Simulation summary

[r2SCAN+rVV10] SnVS2Se2 (P-3m1): conventional cell volume = 132.0 Å³, number of atoms in the cell = 6
[r2SCAN] Li2InAlSe4 (I-4): conventional cell volume = 395.6 Å³, number of formula units Z = 2
[r2SCAN] barium hydride (BaH2) (Pnma): conventional cell volume = 221.9 Å³, number of atoms in the cell = 12, volume per atom = 18.50 Å³
[PBEsol] ordered Ta0.5Nb0.5Bi (Imm2): conventional cell volume = 178.8 Å³, number of atoms in the cell = 8
[PBEsol] SrIrCuZn (R3m): conventional cell volume (hexagonal axes) = 248.8 Å³, number of atoms in the cell = 12
[LDA] ZrSi3C2Ge2 (R3m): conventional cell volume (hexagonal axes, 24 atoms) = 354.1 Å³
[r2SCAN] SrFe2Se4 (I4/m): conventional cell volume = 358.8 Å³, number of atoms in the cell = 14
[HSE06] strontium disulfide (SrS2) (Immm): conventional cell volume (6 atoms) = 160.3 Å³, volume per atom = 26.72 Å³
[PBEsol] HfZrPd6 (P4/mmm): conventional cell volume = 248.9 Å³, number of formula units Z = 2, volume per atom = 15.56 Å³
[r2SCAN] Cs2HoTmO4 (P-3m1): conventional cell volume (8 atoms) = 143.7 Å³
[LDA] Heusler TiCu2Al: conventional cell volume = 204.7 Å³, number of formula units Z = 4
[r2SCAN] CoPtF6 (R-3): conventional cell volume (hexagonal axes) = 294.2 Å³, number of atoms in the cell = 24
[r2SCAN+rVV10] RbHgCl (P4/nmm): conventional cell volume (6 atoms) = 192.5 Å³
[PBE+U] TlCr5O8 (Pmna): conventional cell volume (28 atoms) = 336.3 Å³
[PET-MAD-S 1.6 (machine-learned potential)] GeAl2S4 (C2/m): conventional cell volume = 267.7 Å³, number of formula units Z = 2
[PBEsol] MgY2Al (Fm-3m): conventional cell volume = 385.8 Å³, number of atoms in the cell = 16